wurtz-stannite Cu$_2$HgSiSe$_4$(110)/tetragonal ZrO$_2$(101) interface | r²SCAN+rVV10 with HSE06 band edges | valence band offset (Cu$_2$HgSiSe$_4$ relative to ZrO$_2$) 2.90 eV | conduction band offset (Cu$_2$HgSiSe$_4$ relative to ZrO$_2$) -1.75 eV
tetragonal Cu$_5$Ag$_4$ (I4/mmm) | PBEsol | DOS within ~0.4 eV of E$_F$ 0.279 states/eV per atom
orthorhombic BaRu$_2$Ge$_2$ (Fddd), gold dissolved at low concentration | r2SCAN (remark: it replaces Ru) | heat of solution ΔH$_{sol}$ at the solubility limit 0.62 eV | misfit volume ΔV 5.2 Å³ per solute atom
monoclinic BaCeBr$_6$ (Cc) | r²SCAN+rVV10 | mean atoms-in-molecules (AIM) charge on Ba 1.58 e | mean atoms-in-molecules (AIM) charge on Ce 2.04 e | mean atoms-in-molecules (AIM) charge on Br -0.60 e
PtGa$_2$/N-terminated diamond(111) contact | r2SCAN | interface energy per unit area 3.79 J/m^2
rhombohedral Au$_2$SnAs (R$\bar{3}$m) | r2SCAN | electric field gradient V$_{zz}$ at Sn -0.34 ×10²¹ V/m² | EFG asymmetry parameter η at the Sn site 0.00 | electric field gradient V$_{zz}$ at As -0.01 ×10²¹ V/m²
orthorhombic BaCaAl$_4$O$_8$ (Imm2) | r2SCAN (remark: signs depend on the cell's orientation) | linear electrooptic coefficient r51 (ionic term) -0.71 pm/V | linear electrooptic coefficient r13 (ionic term) -0.31 pm/V | linear electrooptic coefficient r42 (ionic term) -0.23 pm/V | linear electrooptic coefficient r33 (ionic term) -0.60 pm/V | linear electrooptic coefficient r23 (ionic term) 0.03 pm/V
YZn10Ga2 (Fmmm) | r2SCAN | bulk modulus 87 GPa